First-principles data

r2SCAN predicts that YPS (Pnma) (at 600 K) has a median group velocity vg of the heat carriers in the most thermally resistive direction of 2.3 km s⁻¹ and a τ_median of heat carriers along the axis of smallest κ of 5.8 ps.
r²SCAN+rVV10 predicts that ZrTe5 (Cmcm, #63) (T/K = 300) has a median group velocity vg of the heat carriers in the most thermally resistive direction of 1.4 km s⁻¹ and a τ_median of heat carriers along the axis of smallest κ of 68 ps.
r²SCAN+rVV10 predicts that CsGdHgSe3 (Cmcm) (at 300 K) has a median group velocity vg of the heat carriers in the most thermally resistive direction of 0.93 km s⁻¹ and a τ_median of heat carriers along the axis of smallest κ of 18 ps.
r²SCAN+U+rVV10 predicts that NiHfCl6 (P-31c, #163) (T/K = 300) has a median group velocity vg of the heat carriers in the most thermally resistive direction of 1.2 km s⁻¹ and a τ_median of heat carriers along the axis of smallest κ of 16 ps.
r²SCAN+rVV10 gives MnAs2S4 (C2/m, #12) (T/K = 300) a median group velocity vg of the heat carriers in the most thermally resistive direction of 1.6 km s⁻¹ and a τ_median of heat carriers along the axis of smallest κ of 15 ps.
r²SCAN+U gives FeAs2O6 (C2/m) (at 300 K) a median group velocity vg of the heat carriers in the most thermally resistive direction of 2.4 km s⁻¹ and a τ_median of heat carriers along the axis of smallest κ of 15 ps.
r²SCAN+U gives SrNi2O4 (P2_1/m, #11) (T/K = 300) a median group velocity vg of the heat carriers in the most thermally resistive direction of 2.7 km s⁻¹ and a τ_median of heat carriers along the axis of smallest κ of 8.9 ps.
r²SCAN+rVV10 gives Au3F8 (P2_1/c, #14) (T/K = 300) a median group velocity vg of the heat carriers in the most thermally resistive direction of 0.90 km s⁻¹ and a τ_median of heat carriers along the axis of smallest κ of 9.8 ps.
r²SCAN+rVV10 predicts that Hf2SeS3 (P-3m1, #164) (T/K = 300) has a median group velocity vg of the heat carriers in the most thermally resistive direction of 1.3 km s⁻¹ and a τ_median of heat carriers along the axis of smallest κ of 85 ps.
r²SCAN+rVV10 gives CaSc2Te4 (P2/m, #10) (T/K = 600) a median group velocity vg of the heat carriers in the most thermally resistive direction of 1.1 km s⁻¹ and a τ_median of heat carriers along the axis of smallest κ of 9.1 ps.
r2SCAN predicts that CsCu3O2 (P-3m1, #164) (T/K = 300) has a median speed of the phonons responsible for heat conduction along the easiest heat-flow direction of 1.2 km s⁻¹ and a τ_median of heat carriers along the axis of largest κ of 2.1 ps.
r2SCAN predicts that YWN3 (C2/c, #15) (T/K = 300) has a median speed of the phonons responsible for heat conduction along the easiest heat-flow direction of 2.1 km s⁻¹ and a τ_median of heat carriers along the axis of largest κ of 14 ps.